Calculated properties

When ordered ZnSe0.25S0.5Te0.25 in I-4 (-2% (100) biaxial strain) is calculated with HLE17, the calculated smallest direct gap is 2.418 eV. We ran r2SCAN+D3(BJ) on C2Br6Zn in P21/c (at 2 GPa) and found that its calculated smallest direct gap is 2.601 eV. When YInGaAlP4 in Pm is calculated with HSE06, the calculated smallest direct gap is 1.964 eV and the hole mass (harmonic mean over directions) is 0.828 m_e. When Mg2ZnO3 in I4/mmm ([110] axis strained uniaxially by -1.2%) is calculated with PBEsol+D3(BJ), the calculated smallest direct gap is 3.403 eV. We ran GGA-PBEsol on Ag2Cu2TiSe4 in I-42m (on the lattice of Ag2Cu2TiS4) and found that its calculated smallest direct gap is 1.519 eV. When K2Al2Se3S in Pm is calculated with HSE06, the calculated smallest direct gap is 4.000 eV and the median energy of the optical transitions is 7.393 eV. When ordered Cd0.2Zn0.8Se0.4Te0.6 in R3m is calculated with HISS, the calculated smallest direct gap is 1.431 eV. We ran QSGW on ordered Sn0.25Si0.75 in R3m and found that its calculated smallest direct gap is 1.182 eV. We ran DD-RSH-CAM on ordered Cd0.25Zn0.75S0.75Te0.25 in P3m1 and found that its calculated smallest direct gap is 1.562 eV. When Lu4N2O3 in C2/m (on the lattice of La4N2O3) is calculated with DSH+SOC, the calculated smallest direct gap is 3.607 eV. When LiInAs in P-3m1 (with the lattice vectors of LiInP) is calculated with r2SCAN+rVV10, the calculated smallest direct gap is 0.863 eV. We ran LDA on CuInBr4 in C2/m (-2.4% biaxial strain in the (100) plane) and found that its calculated smallest direct gap is 0.403 eV. When Cs2BaSrTe2F2 in P4mm (at 4.5 GPa) is calculated with GW (G₀W₀@HSE06), the calculated smallest direct gap is 2.604 eV. We ran HSE06 on Y2Zr2O7 in C2/m and found that its calculated smallest direct gap is 6.027 eV. When C24H22N2O4 in P-1 is calculated with DD-r2SCANH, the calculated smallest direct gap is 3.965 eV. When RbO2Cl in Cmcm (with the lattice vectors of KO2Cl) is calculated with HSE06, the calculated smallest direct gap is 4.706 eV. We ran HSE06 on Cd3Hg2ZnSe6 in P3m1 (with the lattice vectors of Cd3Hg2ZnS6) and found that its calculated smallest direct gap is 0.977 eV. We ran evGW0@r2SCAN on Mg2SnS4 in I-42m and found that its calculated smallest direct gap is 4.585 eV. In experiments on Mg2SnS4 (orthorhombic, Pnma), the band gap is 2.05 eV (approximate). When LuCoH6 in R-3m (+1.5% biaxial strain in the (0001) plane) is calculated with MS2, the calculated smallest direct gap is 2.889 eV. When PbO2 in I41/amd (+2% (100) biaxial strain) is calculated with HSEsol (remark: doubtful), the calculated smallest direct gap is 1.312 eV. We ran GW (G₀W₀@HSE06) on Rb2SrSn2S4 in C2/m (+2% (001) biaxial strain) and found that its calculated smallest direct gap is 2.101 eV. When Ba2CaS3 in P-3m1 is calculated with HSE06, the calculated smallest direct gap is 3.438 eV. When rock-salt InN in Fm-3m (-2.4% (110) biaxial strain) is calculated with HSE06, the calculated smallest direct gap is 2.043 eV, the energy relative to the unstrained cell is 18.71 meV/atom and the mean in-plane stress, positive in tension is -10.29 GPa. Experimentally, unstrained InN (wurtzite, P63mc) has a band gap of 0.7 eV (298 K, approximate). When K2CaCl4 in I4/mmm (with the lattice vectors of K2CaBr4) is calculated with HSE06, the calculated smallest direct gap is 5.740 eV.